First-principles data

[r2SCAN] KWB3O8 [P1]: unit cell volume = 178.9 Å³, number of formula units Z = 1, volume per atom = 13.76 Å³